[DFT-PBE] Cr₂O₄F in No. 15: volume of the unit cell (28 atoms) = 379.7 Å³
[DFT (r2SCAN)] KTP-type KSnO(AsO₄): volume of the unit cell (64 atoms) = 995.2 Å³
[PET-OMat-S (machine-learned potential)] NaCuSe in No. 129: volume of the unit cell = 114.9 Å³, number of atoms in the cell = 6, volume per atom = 19.15 Å³
[MACE-MPA-0 (machine-learned potential)] Au4In in Imma: volume of the unit cell = 382.3 Å³, number of formula units Z = 4
[DFT (r2SCAN)] Ga2Al3As5 in C2: volume of the unit cell (20 atoms) = 456.5 Å³
[r2SCAN+D3(BJ)-ATM] LaAlIn₂O₆ in No. 148: volume of the unit cell (hexagonal axes, Z = 3) = 414.7 Å³
[DFT (LDA)] MgLaNi2Bi2 in P-3m1: volume of the unit cell = 123.0 Å³, number of atoms in the cell = 6
[DFT (r2SCAN)] ZrMoO₄ in No. 65: volume of the unit cell = 146.1 Å³, number of atoms in the cell = 12, volume per atom = 12.17 Å³
[DFT-PBE] C15 CaPt2 in Fd-3m: volume of the unit cell (Z = 8) = 458.6 Å³
[DFT (r2SCAN)] TiV₃O₆ in No. 146: volume of the unit cell (hexagonal axes, 30 atoms) = 303.3 Å³
[optPBE-vdW] MnNiS₂ in No. 115: volume of the unit cell = 68.26 Å³, number of formula units Z = 1, volume per atom = 17.07 Å³
[DFT (r2SCAN)] YNb₂C₃ in No. 164: volume of the unit cell (Z = 1) = 75.18 Å³
[SevenNet-0 (machine-learned potential)] TaTiCN in No. 187: volume of the unit cell (Z = 2) = 86.48 Å³
[DFT-PBEsol] β-tin silicon in No. 141: volume of the unit cell (4 atoms) = 60.13 Å³
[SevenNet-0+D3(BJ) (machine-learned potential)] LuSeCl in F-43m: volume of the unit cell = 282.1 Å³, number of atoms in the cell = 12
[DFT-PBE] B2 HfCo in No. 221: volume of the unit cell = 31.52 Å³, number of atoms in the cell = 2, volume per atom = 15.76 Å³
[hybrid DFT (HSE06)] Ac₂MgO₄ in No. 64: volume of the unit cell (Z = 4) = 409.1 Å³
[r2SCAN+rVV10] RbLiSe in No. 129: volume of the unit cell (Z = 2) = 155.8 Å³, volume per atom = 25.97 Å³
[DFT (r2SCAN)] RbPbBr₃ (rubidium lead tribromide) in No. 62: volume of the unit cell (Z = 4) = 720.9 Å³, volume per atom = 36.04 Å³
[r2SCAN+rVV10] C14H24CoN2O15As4 in C2/c: volume of the unit cell (Z = 4) = 2394 Å³
[DFT-PBEsol] CaLaIrCo in Amm2: volume of the unit cell = 183.0 Å³, number of atoms in the cell = 8, volume per atom = 22.88 Å³
[MACE-MPA-0+D3(BJ) (machine-learned potential)] InB₃N₃As in No. 25 (remark: doubtful: it relaxed to a cell whose proportions differ from the given one's by over 8%): volume of the unit cell = 100.8 Å³, number of formula units Z = 1
[DFT-PBEsol] Sc₄As₃Te in No. 65: volume of the unit cell = 334.5 Å³, number of atoms in the cell = 16, volume per atom = 20.91 Å³
[DFT-PBEsol] ZrPdGeSi in Pmn21: volume of the unit cell = 129.3 Å³, number of atoms in the cell = 8
[hybrid DFT (HSE06)] ZrMn3In6 in Pm: volume of the unit cell = 214.4 Å³, number of atoms in the cell = 10, volume per atom = 21.44 Å³
[DFT-PBEsol] Mg3N2 in R-3c: volume of the unit cell (hexagonal axes, 30 atoms) = 360.5 Å³
[DFT (r2SCAN)] Li3AuBi in R3m: volume of the unit cell (hexagonal axes) = 280.9 Å³, number of atoms in the cell = 15
[PET-MAD-S 1.6 (machine-learned potential)] In₂BP₂As in No. 119: volume of the unit cell = 252.8 Å³, number of formula units Z = 2
[MACE-MPA-0 (machine-learned potential)] ThCr2Si2-type SrCo₂P₂: volume of the unit cell (Z = 2) = 167.6 Å³
[r2SCAN+rVV10] C₈H₂₀N₂NiO₆ in No. 14: volume of the unit cell (Z = 2) = 595.7 Å³
[r2SCAN+D3(BJ)] Zr₂TiSn₂Se₁₀ in No. 156: volume of the unit cell (Z = 1) = 377.1 Å³
[TM] TiNb₂Mn in No. 71: volume of the unit cell = 124.9 Å³, number of atoms in the cell = 8